Simulation summary

ordered Sn0.5Ge0.5S in No. 4 | r2SCAN+rVV10 | heat of formation: -0.35 eV/atom
Tl2TiO3 in No. 62 | r2SCAN+rVV10 | heat of formation: -2.09 eV/atom